Computed values

## BiRhO3 in Pnma, electrons
HSE06 + spin-orbit coupling results
Seebeck coefficient (1e+18 cm⁻³ doping, 900 K): -760 μV K⁻¹
Seebeck coefficient (1e+19 cm⁻³ doping, 900 K): -563 μV K⁻¹
Seebeck coefficient (1e+20 cm⁻³ doping, 900 K): -366 μV K⁻¹
Seebeck coefficient (1e+21 cm⁻³ doping, 900 K): -186 μV K⁻¹

## GaAl3O6 in R-3, electrons
r²SCAN + spin-orbit coupling results
Seebeck coefficient (1e+18 cm⁻³ doping, 900 K): -517 μV K⁻¹
Seebeck coefficient (1e+19 cm⁻³ doping, 900 K): -320 μV K⁻¹
Seebeck coefficient (1e+20 cm⁻³ doping, 900 K): -142 μV K⁻¹

## half-Heusler GaPtTa, electrons in the conduction band
HSE06 + spin-orbit coupling results
Seebeck coefficient (1e+18 cm⁻³ doping, 900 K): -626 μV K⁻¹
Seebeck coefficient (1e+19 cm⁻³ doping, 900 K): -429 μV K⁻¹
Seebeck coefficient (1e+20 cm⁻³ doping, 900 K): -244 μV K⁻¹
Seebeck coefficient (1e+21 cm⁻³ doping, 900 K): -124 μV K⁻¹

## OSTh in No. 129, valence-band holes
r²SCAN + spin-orbit coupling results
Seebeck coefficient (1e+18 cm⁻³ doping, 900 K): 655 μV K⁻¹
Seebeck coefficient (1e+19 cm⁻³ doping, 900 K): 458 μV K⁻¹
Seebeck coefficient (1e+20 cm⁻³ doping, 900 K): 265 μV K⁻¹
Seebeck coefficient (1e+21 cm⁻³ doping, 900 K): 112 μV K⁻¹

## Cs₂I₆LiSc in No. 164, valence-band holes
r²SCAN + spin-orbit coupling results
Seebeck coefficient (1e+18 cm⁻³ doping, 900 K): 765 μV K⁻¹
Seebeck coefficient (1e+19 cm⁻³ doping, 900 K): 566 μV K⁻¹
Seebeck coefficient (1e+20 cm⁻³ doping, 900 K): 370 μV K⁻¹
Seebeck coefficient (1e+21 cm⁻³ doping, 900 K): 182 μV K⁻¹

## Ba₂BiInS₅ in No. 36, valence-band holes
r²SCAN + spin-orbit coupling results
Seebeck coefficient (1e+18 cm⁻³ doping, 900 K): 696 μV K⁻¹
Seebeck coefficient (1e+19 cm⁻³ doping, 900 K): 498 μV K⁻¹
Seebeck coefficient (1e+20 cm⁻³ doping, 900 K): 301 μV K⁻¹
Seebeck coefficient (1e+21 cm⁻³ doping, 900 K): 110 μV K⁻¹

## LaAs2 in P21/c, holes
HSE06 + spin-orbit coupling results
Seebeck coefficient (1e+18 cm⁻³ doping, 900 K): -1 μV K⁻¹
Seebeck coefficient (1e+19 cm⁻³ doping, 900 K): 151 μV K⁻¹
Seebeck coefficient (1e+20 cm⁻³ doping, 900 K): 210 μV K⁻¹
Seebeck coefficient (1e+21 cm⁻³ doping, 900 K): 82 μV K⁻¹

## Bi₄Sc₂Sr₃ in No. 12, valence-band holes
r²SCAN + spin-orbit coupling results
remark: The undoped crystal's own electrons and holes change the coefficient by 10 μV/K or more up to 10¹⁸ per cm³ at 300 K, up to 10²⁰ at 600 K and up to 10²⁰ at 900 K, and the second set's often at heavier doping and lower temperature too. Those values hang on the gap, and on giving electrons and holes the same relaxation time. r2SCAN usually makes a gap too narrow
Seebeck coefficient (1e+18 cm⁻³ doping, 900 K): 112 μV K⁻¹
Seebeck coefficient (1e+19 cm⁻³ doping, 900 K): 117 μV K⁻¹
Seebeck coefficient (1e+20 cm⁻³ doping, 900 K): 149 μV K⁻¹
Seebeck coefficient (1e+21 cm⁻³ doping, 900 K): 96 μV K⁻¹

## B₃H₁₅NY in No. 36, electrons in the conduction band
HSE06 + spin-orbit coupling results
Seebeck coefficient (1e+18 cm⁻³ doping, 900 K): -670 μV K⁻¹
Seebeck coefficient (1e+19 cm⁻³ doping, 900 K): -472 μV K⁻¹
Seebeck coefficient (1e+20 cm⁻³ doping, 900 K): -274 μV K⁻¹
Seebeck coefficient (1e+21 cm⁻³ doping, 900 K): -86 μV K⁻¹

## GeLiNbO₅ in No. 62, valence-band holes
r²SCAN + spin-orbit coupling results
Seebeck coefficient (1e+18 cm⁻³ doping, 900 K): 792 μV K⁻¹
Seebeck coefficient (1e+19 cm⁻³ doping, 900 K): 594 μV K⁻¹
Seebeck coefficient (1e+20 cm⁻³ doping, 900 K): 396 μV K⁻¹
Seebeck coefficient (1e+21 cm⁻³ doping, 900 K): 197 μV K⁻¹

## KS₄SiY in No. 4, valence-band holes
r²SCAN + spin-orbit coupling results
Seebeck coefficient (1e+18 cm⁻³ doping, 900 K): 778 μV K⁻¹
Seebeck coefficient (1e+19 cm⁻³ doping, 900 K): 579 μV K⁻¹
Seebeck coefficient (1e+20 cm⁻³ doping, 900 K): 382 μV K⁻¹
Seebeck coefficient (1e+21 cm⁻³ doping, 900 K): 188 μV K⁻¹

## GeInSe₃ in No. 162, valence-band holes
HSE06 + spin-orbit coupling results
Seebeck coefficient (1e+18 cm⁻³ doping, 900 K): 717 μV K⁻¹
Seebeck coefficient (1e+19 cm⁻³ doping, 900 K): 520 μV K⁻¹
Seebeck coefficient (1e+20 cm⁻³ doping, 900 K): 322 μV K⁻¹
Seebeck coefficient (1e+21 cm⁻³ doping, 900 K): 136 μV K⁻¹

## As₃Ca₅FO₁₂ in No. 2, electrons in the conduction band
HSE06 + spin-orbit coupling results
Seebeck coefficient (1e+18 cm⁻³ doping, 900 K): -542 μV K⁻¹
Seebeck coefficient (1e+19 cm⁻³ doping, 900 K): -345 μV K⁻¹
Seebeck coefficient (1e+20 cm⁻³ doping, 900 K): -162 μV K⁻¹

## ZnC₈O₄F₄·4H₂O in No. 2, electrons in the conduction band
r²SCAN + spin-orbit coupling results
remark: The electrons are so heavy that they may hop rather than move in bands, which the calculation assumes
Seebeck coefficient (1e+18 cm⁻³ doping, 900 K): -747 μV K⁻¹
Seebeck coefficient (1e+19 cm⁻³ doping, 900 K): -549 μV K⁻¹
Seebeck coefficient (1e+20 cm⁻³ doping, 900 K): -349 μV K⁻¹
Seebeck coefficient (1e+21 cm⁻³ doping, 900 K): -142 μV K⁻¹

## CGeO₇Y₂ in No. 2, electrons in the conduction band
HSE06 + spin-orbit coupling results
Seebeck coefficient (1e+18 cm⁻³ doping, 900 K): -590 μV K⁻¹
Seebeck coefficient (1e+19 cm⁻³ doping, 900 K): -393 μV K⁻¹
Seebeck coefficient (1e+20 cm⁻³ doping, 900 K): -208 μV K⁻¹
Seebeck coefficient (1e+21 cm⁻³ doping, 900 K): -83 μV K⁻¹

## C₁₆H₈Cl₂Cu₂N₄O₂ in No. 2, electrons in the conduction band
r²SCAN + spin-orbit coupling results
remark: The undoped crystal's own electrons and holes change the coefficient by 10 μV/K or more up to 10¹⁹ per cm³ at 300 K, up to 10²⁰ at 600 K and up to 10²¹ at 900 K, and the second set's often at heavier doping and lower temperature too. Those values, of which some even have their sign reversed, hang on the gap, and on giving electrons and holes the same relaxation time. r2SCAN usually makes a gap too narrow. HSE06 gives these bands a gap of 0.80 eV; The electrons are so heavy that they may hop rather than move in bands, which the calculation assumes
Seebeck coefficient (1e+18 cm⁻³ doping, 900 K): 142 μV K⁻¹
Seebeck coefficient (1e+19 cm⁻³ doping, 900 K): 140 μV K⁻¹
Seebeck coefficient (1e+20 cm⁻³ doping, 900 K): 119 μV K⁻¹
Seebeck coefficient (1e+21 cm⁻³ doping, 900 K): -22 μV K⁻¹

## TeSO5 in P-1, electrons
HSE06 + spin-orbit coupling results
remark: The electrons are so heavy that they may hop rather than move in bands, which the calculation assumes
Seebeck coefficient (1e+18 cm⁻³ doping, 900 K): -738 μV K⁻¹
Seebeck coefficient (1e+19 cm⁻³ doping, 900 K): -540 μV K⁻¹
Seebeck coefficient (1e+20 cm⁻³ doping, 900 K): -341 μV K⁻¹
Seebeck coefficient (1e+21 cm⁻³ doping, 900 K): -135 μV K⁻¹

## Ag₂MgSe₄Sn in No. 82, electrons in the conduction band
HSE06 + spin-orbit coupling results
Seebeck coefficient (1e+18 cm⁻³ doping, 900 K): -401 μV K⁻¹
Seebeck coefficient (1e+19 cm⁻³ doping, 900 K): -213 μV K⁻¹
Seebeck coefficient (1e+20 cm⁻³ doping, 900 K): -83 μV K⁻¹

## BaSi(PO4)2 in C2/m, electrons
r²SCAN + spin-orbit coupling results
Seebeck coefficient (1e+18 cm⁻³ doping, 900 K): -558 μV K⁻¹
Seebeck coefficient (1e+19 cm⁻³ doping, 900 K): -361 μV K⁻¹
Seebeck coefficient (1e+20 cm⁻³ doping, 900 K): -176 μV K⁻¹
Seebeck coefficient (1e+21 cm⁻³ doping, 900 K): -61 μV K⁻¹

## ordered In₀.₅Al₀.₅S in No. 15, electrons in the conduction band
HSE06 + spin-orbit coupling results
Seebeck coefficient (1e+18 cm⁻³ doping, 900 K): -444 μV K⁻¹
Seebeck coefficient (1e+19 cm⁻³ doping, 900 K): -289 μV K⁻¹
Seebeck coefficient (1e+20 cm⁻³ doping, 900 K): -126 μV K⁻¹

## ordered Hg₀.₅Zn₀.₅Te in No. 122, electrons in the conduction band
r²SCAN + spin-orbit coupling results
remark: The undoped crystal's own electrons and holes change the coefficient by 10 μV/K or more up to 10¹⁸ per cm³ at 900 K, and the second set's often at heavier doping and lower temperature too. Those values hang on the gap, and on giving electrons and holes the same relaxation time. r2SCAN usually makes a gap too narrow. HSE06 gives these bands a gap of 0.79 eV
Seebeck coefficient (1e+18 cm⁻³ doping, 900 K): -190 μV K⁻¹
Seebeck coefficient (1e+19 cm⁻³ doping, 900 K): -125 μV K⁻¹

## BaCaO₇Ta₂ in No. 71, electrons in the conduction band
r²SCAN + spin-orbit coupling results
Seebeck coefficient (1e+18 cm⁻³ doping, 900 K): -634 μV K⁻¹
Seebeck coefficient (1e+19 cm⁻³ doping, 900 K): -436 μV K⁻¹
Seebeck coefficient (1e+20 cm⁻³ doping, 900 K): -242 μV K⁻¹
Seebeck coefficient (1e+21 cm⁻³ doping, 900 K): -69 μV K⁻¹

## Al₂Ba₃S₆ in No. 15, valence-band holes
r²SCAN + spin-orbit coupling results
Seebeck coefficient (1e+18 cm⁻³ doping, 900 K): 732 μV K⁻¹
Seebeck coefficient (1e+19 cm⁻³ doping, 900 K): 534 μV K⁻¹
Seebeck coefficient (1e+20 cm⁻³ doping, 900 K): 338 μV K⁻¹
Seebeck coefficient (1e+21 cm⁻³ doping, 900 K): 153 μV K⁻¹

## O₂Si in No. 20, electrons in the conduction band
HSE06 + spin-orbit coupling results
Seebeck coefficient (1e+18 cm⁻³ doping, 900 K): -559 μV K⁻¹
Seebeck coefficient (1e+19 cm⁻³ doping, 900 K): -362 μV K⁻¹
Seebeck coefficient (1e+20 cm⁻³ doping, 900 K): -176 μV K⁻¹